Calculated properties

r2SCAN gives Cr1 Ir2 Ta1 (I4/mmm) a reflectance (λ = 450 nm) of 56 %, a reflectance (λ = 550 nm) of 55 %, a reflectance (λ = 633 nm) of 55 % and a reflectance (λ = 650 nm) of 55 %.
r2SCAN predicts that ordered Ta₁.₅Nb₀.₅Os (Cmmm) has a reflectance (λ = 450 nm) of 56 %, a reflectance (λ = 550 nm) of 59 %, a reflectance (λ = 633 nm) of 60 % and a reflectance (λ = 650 nm) of 59 %.
r2SCAN gives In6 Ir1 (P4/mmm) a reflectance (λ = 450 nm) of 72 %, a reflectance (λ = 550 nm) of 74 %, a reflectance (λ = 633 nm) of 76 % and a reflectance (λ = 650 nm) of 76 %.
r2SCAN+rVV10 gives BaAg2BiAs (P4/nmm) a reflectance (λ = 450 nm) of 45 %, a reflectance (λ = 550 nm) of 39 %, a reflectance (λ = 633 nm) of 35 % and a reflectance (λ = 650 nm) of 34 %.